Simulation summary

r2SCAN gives NaTlCrO4 in P21/m a cell volume (Z = 2) of 236.3 Å³.